At the DFT-r2SCAN level, SrCrMnP₂ (space group No. 119) shows a largest on-site spin moment (sphere-integrated) of 3.54 Bohr magnetons. According to DFT-HSE06, a (100)-oriented Co₂Pt surface (space group No. 62) (film thickness 10.3 Å) (remark: doubtful: it includes the strain energy of another functional's geometry) has a surface energy of 1.9 J/m^2. According to DFT-HSE06, ZnIr₂Ga (space group No. 225) has a min. optical phonon freq. at Γ (imag. as negative) of 151.7 cm-1. At the rMS-RPBEl level, a (110)-oriented Zr₂FeIn surface (space group No. 123) (film thickness 11.1 Å) (remark: doubtful) shows a vacuum work function of 3.8 eV. At the r2SCAN+rVV10 level, BiSb₂Se₄ (space group No. 63) shows an unscreened free-electron (Drude) plasma energy of 3.16 eV, a lowest bare plasma energy over all polarisations of 2.72 eV, a position of the lowest plasmon resonance of 16.90 eV, a solar absorptance at zero transmittance of 44 %, a luminous transmittance of a 10 nm thick film of 17 % and a width of the hyperbolic region of 0.04 eV. According to r2SCAN + SOC, LiAgSnCl4 (space group Imma) has a valence-band spin splitting Δv of 0.00 meV, a valence-band spin-splitting constant of 0.00 eV Å, a CB spin splitting of 0.00 meV and a spin-splitting coefficient αCB of 0.00 eV Å. According to r2SCAN+U, FeV₃O₈ (space group No. 2) has an energy separation to the next valence band of the same spin of 0.06 eV. According to DFT-r2SCAN, Ag₂Au₈Sb (space group No. 123) has a Re(ε) at 633 nm of -12 and an ε2 at 633 nm of 9.8. According to DFT-r2SCAN, BiInIrO₆ (space group No. 163) (at 300 kelvin) has a 50% quantile of the κL-weighted phonon frequency distribution for a 100 nm grain size of 57 cm-1 and a 90% quantile of the κL-weighted phonon frequency distribution for a 100 nm grain size of 299 cm-1. According to DFT-HSE06, the point defect Clᵢ in glassy Sn₃₃.₃₃O₆₆.₆₇ (remark: this method failed its lab check; a learned potential made the glass; often metastable) has a standard deviation of the (+1/0) charge transition level above the VBM across sites of 0.30 eV. According to DFT-HSE06, NbTa2W3 (space group Amm2) has a DOS within ~0.2 eV of EF of 0.629 states/eV per atom. According to DFT-HSE06, Zn₂Pb₃S₃Se₂ (space group No. 166) has a CBM effective mass of 0.21 m0. At the DFT-r2SCAN level, Ti2MoPd (space group Fm-3m) shows an Im ε_inter at ħω = 3 eV of 21 and an Im ε_inter at ħω = 5 eV of 9.9. According to DFT-HSE06, a random substitutional alloy of Ti₀.₉₅Hf₀.₀₅O₂ (space group No. 61) has a computed bandgap energy of 3.9 eV. According to r2SCAN+U+rVV10, PbMnIn₂I₆ (space group No. 146) has an E_above_hull of 75 meV per atom, a theoretical density of 5.12 g/cm³ and a ΔHf (incl. SOC) of -0.570 eV atom⁻¹. At the DFT-r2SCAN level, Y₃BS₂ (space group No. 70) shows a solar absorptance at zero transmittance of 64 %, a luminous transmittance of a 10 nm thick film of 55 %, a width of the hyperbolic region of 0.00 eV and a mean imaginary dielectric constant ε₂ due to interband transitions at wavelengths of 800 to 2500 nm of 16.